First-principles data

AgCo4GaSe8 (F-43m) | r²SCAN | net moment per formula unit 0.00 μB
chromium vanadate (CrVO$_4$) (Cmmm, No. 65) | PBE | total spin moment 3.0 μB per formula unit
Pu$_4$SeS$_3$ (Pm$\bar{3}$m, No. 221) | HSEsol (remark: another spin order may be lower) | net magnetic moment 22.7 μB per formula unit
Lu$_2$IrHg (Fm$\bar{3}$m, No. 225) | r²SCAN | total spin moment 0.00 μB/formula unit
BaSiC$_3$ (P6$_3$/mmc, No. 194) | r²SCAN | total spin moment per formula unit 0.00 μB
CrFe$_2$Co (I$\bar{4}$m2, No. 119) | vdW-DF2 (remark: another spin order may be lower) | magnetic moment per formula unit 0.53 μB
Mn$_2$Co$_4$GaSi (P4/mmm, No. 123) | r²SCAN | magnetic moment per formula unit 9.10 μB
NbCo$_2$Si (Fm$\bar{3}$m, No. 225) | rSCAN | total spin moment 2.93 μB/formula unit